Ba2CuScO4 (P4/mmm)
functional: r²SCAN
B/G: 2.51
longitudinal sound velocity: 5.22 km s⁻¹
shear wave velocity: 2.66 km s⁻¹
vm: 2.98 km s⁻¹
T_Debye: 346 K
κL,min: 0.89 W m-1 K-1

YbMo2Al4 (I4/mmm), (110) surface, ending in YbAl2 over Al and, on the other side, ending in Al over 2 Mo
functional: r²SCAN
surface energy averaged over both terminations: 1.75 J/m^2
azimuthally averaged mean surface stress (tensile > 0): 2.8 N/m

C₁₂H₈N₄S₄Zn (C2/c)
functional: r2SCAN+rVV10 shifted to the HSE06 gap
optical absorption edge at 1 μm⁻¹ (direct transitions only): 3.79 eV
theoretical onset–gap separation (E_onset − E_gap): 0.04 eV
optical absorption edge at 10 μm⁻¹ (direct transitions only): 4.48 eV
α_direct at λ = 589 nm: 0.00 per μm
theoretical maximum power conversion efficiency of a 0.5 μm thick solar cell from direct absorption: 0.3 %

BiScTe₃ (R3m)
functional: r2SCAN+rVV10
B/G: 1.54
longitudinal sound velocity: 2.99 km s⁻¹
shear wave velocity: 1.76 km s⁻¹
vm: 1.95 km s⁻¹
T_Debye: 183 K
κL,min: 0.36 W m-1 K-1

Cs₃CdCl₅ (I4/mcm)
functional: r2SCAN+rVV10
maximum phonon wavenumber: 288 cm^-1
highest LO phonon frequency at Γ: 288 cm^-1
average phonon wavenumber: 102 cm^-1
equivalent Debye temperature for the first phonon frequency moment: 196 K
largest phonon DOS gap: 117 cm^-1
zero-point energy (ZPE): 19.0 meV atom⁻¹

rock-salt SrS (Fm-3m), at 300 K
functional: r2SCAN+rVV10
cubic force at classical thermal amplitudes (% of harmonic): 16
four-phonon percentage of the total scattering rate of heat-carrying phonons: 10
percentage of lattice thermal conductivity from wave-like tunnelling: 0.00

AgAuF₆ (P312)
functional: r²SCAN
theoretical bandgap energy: 0.79 eV

Ba₂ScPd₄Sb₃ (P4̄m2), neutral vacant Ba site (VBa), 30-atom cell, μi = μi(pure element)
functional: optB88-vdW
remark: doubtful: it includes the strain energy of another functional's geometry
energy of formation: 3.15 eV

Ta₄FeGa (P4/mcc)
functional: r²SCAN
electronic density of states N(EF) with SO coupling: 0.65 per eV per atom

SrPb₂PuO₆ (C2/m)
functional: r2SCAN+U
6s orbital population per Pb atom (occupied states): 1.7
Pb 6s-band center vs. VBM (occupied states): -5.60 eV
6p orbital population per Pb atom (occupied states): 1.0
Pb 6p-band center vs. VBM (occupied states): -2.42 eV
6d orbital population per Pu atom (occupied states): 1.6
Pu 6d-band center vs. VBM (occupied states): -3.90 eV

wolframite-type InNbO₄, biaxially strained by -1% in the (001) plane
functional: HSE06
longest O bond length in the first coordination shell: 2.131 Å
out-of-plane strain ε⊥ for the (001) orientation: 0.925 %

La₂Pd₄AgGa₃ (P4̄m2)
functional: r²SCAN
bare Drude plasma energy: 4.52 eV
unscreened plasma energy (minimum over polarisation directions): 3.59 eV
energy of the lowest plasmon mode: 10.76 eV
Q_LSP (−ε′/ε″) at 633 nm: 0.59
solar absorptance αs (opaque): 36 %
daylight transmittance of a 10 nm film: 37 %